Formula, Symmetry, System, Method, Remark, Highest power factor over relaxation time (300 K) [×10¹⁰ W/(m K² s)], Highest power factor over relaxation time (600 K) [×10¹⁰ W/(m K² s)], Highest power factor over relaxation time (900 K) [×10¹⁰ W/(m K² s)]
C7H7LaN2O8, P-1, electrons, HSE06 + SOC, "The electrons are so heavy that they may hop rather than move in bands, which the calculation assumes", 5.0, 4.6, 3.8